- PRuSc2 [Amm2, #38]: PBEsol+DMFT γ 5.868 mJ/(mol K²)